triclinic ordered Sn0.25Ge0.75O (P1) by rVV10 -> lowest optical phonon at the zone centre (negative if imaginary) 88.24 cm⁻¹
Pt8NiPd (P4/m), +1.6% biaxial strain in the (001) plane, other dimensions held by PBEsol -> lowest optical phonon at the zone centre (negative if imaginary) 76.13 cm⁻¹
PbSnSSe (R-3m) by PBEsol -> lowest optical phonon at the zone centre (negative if imaginary) 39.81 cm⁻¹
monoclinic GaAlIn4N6 (Pm) by PBEsol -> lowest optical phonon at the zone centre (negative if imaginary) 76.62 cm⁻¹
K2NiF4-type rubidium tetrafluorozincate by r2SCAN -> lowest optical phonon at the zone centre (negative if imaginary) 78.80 cm⁻¹
Sr2MgZnN (P4/mmm) by MACE-MPA-0 (machine-learned potential) -> lowest optical phonon at the zone centre (negative if imaginary) 61.04 cm⁻¹
tetragonal SnZr2 (I4/mmm) by PET-OMat-S (machine-learned potential) -> lowest optical phonon at the zone centre (negative if imaginary) 150.9 cm⁻¹
tetragonal Zn2Sc3Sr (P4/mmm) by PET-OMAD-S (machine-learned potential) -> lowest optical phonon at the zone centre (negative if imaginary) 57.78 cm⁻¹
Mg3Nb2O8 (R-3m) by r2SCAN -> lowest optical phonon at the zone centre (negative if imaginary) 139.9 cm⁻¹, mean electronic relative permittivity 3.371, long-wavelength refractive index (mean over directions) 1.836, birefringence (extraordinary less ordinary index) 0.033
SnSeTe (P-3m1) by rVV10 -> lowest optical phonon at the zone centre (negative if imaginary) 33.41 cm⁻¹
ScAu2Sb (P4/mmm) by PET-OMAD-S (machine-learned potential) -> lowest optical phonon at the zone centre (negative if imaginary) 30.17 cm⁻¹
Sc2ZnGeO6 (R3) by rigid-ion Morse (force field) -> lowest optical phonon at the zone centre (negative if imaginary) 141.4 cm⁻¹